Computed values

r2SCAN+rVV10 with HSE06 band edges predicts that AgGaSe2(101) contacted by Ti8Se3(20-1) (remark: this method failed a lab check: a barrier's change between two metals on one substrate) has an electron barrier height of 0.504 eV and a hole barrier height of 0.884 eV.
r2SCAN+rVV10 with HSE06 band edges predicts that Si(100) contacted by La2BiO2(101) (remark: this method failed a lab check: a barrier's change between two metals on one substrate) has an electron barrier height of 0.767 eV and a hole barrier height of 0.349 eV.
r2SCAN+rVV10 with HSE06 band edges gives Li3Sb(100) contacted by ZrN(100) (remark: this method failed a lab check: a barrier's change between two metals on one substrate) an electron barrier height of 0.15 eV and a hole barrier height of 0.88 eV.
r2SCAN+rVV10 with HSE06 band edges predicts that SrV2O6(100) contacted by Pt(111) (remark: this method failed a lab check: a barrier's change between two metals on one substrate) has an electron barrier height of 0.488 eV and a hole barrier height of 3.72 eV.
r2SCAN with HSE06 band edges predicts that Ta on ZnS(001) (remark: this method failed a lab check: a barrier's change between two contacts on one III–V crystal; this method failed a lab check: a barrier's change between two nitrides or other such compounds on Si or Ge) has an electron barrier height of 1.10 eV and a hole barrier height of 2.26 eV. Experimentally, Ta on ZnS has a Schottky barrier for electrons of 1.1 eV (300 K, n-type, highest reported value).
r2SCAN with hybrid band edges predicts that a-B2O3 on top of 4H-SiC (remark: a learned potential made the glass; this method failed a lab check: barrier for electrons) has a conduction-edge offset (barrier for electrons) of 3.638 eV.
r2SCAN+rVV10 with HSE06 band edges predicts that SnS(100) contacted by Tl(0001) (remark: this method failed a lab check: a barrier's change between two metals on one substrate) has an electron barrier height of 0.25 eV and a hole barrier height of 0.98 eV.
r2SCAN+rVV10 with HSE06 band edges predicts that CuGaTe2(110) contacted by NiAl(110) (remark: this method failed a lab check: a barrier's change between two metals on one substrate) has an electron barrier height of 0.60 eV and a hole barrier height of 0.60 eV.
r2SCAN+rVV10 with HSE06 band edges predicts that Im-3m Mo(110) on C2/c BeP2(11-1) (remark: this method failed a lab check: a barrier's change between two metals on one substrate) has an electron barrier height of 0.77 eV and a hole barrier height of 0.78 eV.
r2SCAN with HSE06 band edges gives NbB2 on ZnS(110) (remark: this method failed a lab check: a barrier's change between two contacts on one III–V crystal; this method failed a lab check: a barrier's change between two nitrides or other such compounds on Si or Ge) an electron barrier height of 0.820 eV and a hole barrier height of 2.54 eV.
r2SCAN with HSE06 band edges gives the AlN(000-1)/TiIr3 interface (remark: this method failed its lab check) an electron barrier height of 2.77 eV and a hole barrier height of 2.84 eV.
r2SCAN with HSE06 band edges predicts that CuGa2 on AlN(0001) (remark: this method failed its lab check) has an electron barrier height of 2.71 eV and a hole barrier height of 2.89 eV.